Calculated properties

| formula | symmetry | theory | volume of the unit cell [Å³] | number of atoms in the cell |
|---|---|---|---|---|
| RhNiCsF$_{6}$ | Imma | PBE+U | 580.7 | 36 |